Simulation summary

ZnGaAl (C2/m) / r2SCAN meta-GGA / bare Drude plasma energy: 9.61 eV / smallest principal value of unscreened ħω_p: 8.75 eV / lowest plasmon energy: 14.21 eV / localized surface plasmon resonance quality factor −ε1/ε2 at 633 nm: 1.1 / αs (opaque sample): 16 % / luminous transmittance T_lum for a 10 nm thin film: 8 %
Ti6CuSe2 (P-62m) / r2SCAN meta-GGA / bare Drude plasma energy: 2.27 eV / smallest principal value of unscreened ħω_p: 1.17 eV / lowest plasmon energy: 11.24 eV / localized surface plasmon resonance quality factor −ε1/ε2 at 633 nm: 0.06 / αs (opaque sample): 42 % / luminous transmittance T_lum for a 10 nm thin film: 22 %
Ca2LaSi6 (P6/mmm) / r2SCAN meta-GGA / bare Drude plasma energy: 5.13 eV / smallest principal value of unscreened ħω_p: 3.28 eV / lowest plasmon energy: 14.32 eV / localized surface plasmon resonance quality factor −ε1/ε2 at 633 nm: 1.7 / αs (opaque sample): 33 % / luminous transmittance T_lum for a 10 nm thin film: 50 %
SrAu4In (F-43m) / r2SCAN meta-GGA / bare Drude plasma energy: 4.80 eV / lowest plasmon energy: 9.25 eV / localized surface plasmon resonance quality factor −ε1/ε2 at 633 nm: 0.66 / αs (opaque sample): 36 % / luminous transmittance T_lum for a 10 nm thin film: 31 % / absorptive part ε2 of the interband dielectric function averaged from 800 to 2500 nm: 34
HfCo3B2 (P6/mmm) / r2SCAN meta-GGA / bare Drude plasma energy: 4.61 eV / smallest principal value of unscreened ħω_p: 2.91 eV / lowest plasmon energy: 16.15 eV / localized surface plasmon resonance quality factor −ε1/ε2 at 633 nm: 0.14 / αs (opaque sample): 39 % / luminous transmittance T_lum for a 10 nm thin film: 23 %
Y4BiAs2Se (P2/m) / r²SCAN+rVV10 / bare Drude plasma energy: 3.59 eV / smallest principal value of unscreened ħω_p: 3.45 eV / lowest plasmon energy: 1.00 eV / optical transparency window width ΔE above the plasmon: 0.00 eV / αs (opaque sample): 64 % / luminous transmittance T_lum for a 10 nm thin film: 47 %
Sc2AuSi2 (P4/mbm) / r2SCAN meta-GGA / bare Drude plasma energy: 3.44 eV / smallest principal value of unscreened ħω_p: 3.28 eV / lowest plasmon energy: 15.99 eV / αs (opaque sample): 49 % / luminous transmittance T_lum for a 10 nm thin film: 26 % / width of the hyperbolic frequency range: 0.00 eV
CsEuS2 (R-3m) / r²SCAN+rVV10 / bare Drude plasma energy: 1.16 eV / smallest principal value of unscreened ħω_p: 0.36 eV / lowest plasmon energy: 18.41 eV / αs (opaque sample): 84 % / luminous transmittance T_lum for a 10 nm thin film: 85 % / width of the hyperbolic frequency range: 0.12 eV
ZrAl (Pbcm) / r2SCAN meta-GGA / bare Drude plasma energy: 2.26 eV / smallest principal value of unscreened ħω_p: 1.75 eV / lowest plasmon energy: 15.97 eV / localized surface plasmon resonance quality factor −ε1/ε2 at 633 nm: 0.00 / αs (opaque sample): 43 % / luminous transmittance T_lum for a 10 nm thin film: 24 %
Pt6Ga8Al (R-3) / r2SCAN meta-GGA / bare Drude plasma energy: 5.20 eV / smallest principal value of unscreened ħω_p: 4.16 eV / lowest plasmon energy: 15.64 eV / αs (opaque sample): 45 % / luminous transmittance T_lum for a 10 nm thin film: 25 % / width of the hyperbolic frequency range: 0.00 eV
Y3ZrIr4 (P4/mmm) / r2SCAN meta-GGA / bare Drude plasma energy: 4.30 eV / smallest principal value of unscreened ħω_p: 3.30 eV / lowest plasmon energy: 11.77 eV / localized surface plasmon resonance quality factor −ε1/ε2 at 633 nm: 0.53 / αs (opaque sample): 39 % / luminous transmittance T_lum for a 10 nm thin film: 41 %
La8P3NSe4 (R-3m) / r²SCAN+rVV10 / bare Drude plasma energy: 3.09 eV / smallest principal value of unscreened ħω_p: 2.68 eV / lowest plasmon energy: 1.59 eV / optical transparency window width ΔE above the plasmon: 0.00 eV / αs (opaque sample): 62 % / luminous transmittance T_lum for a 10 nm thin film: 76 %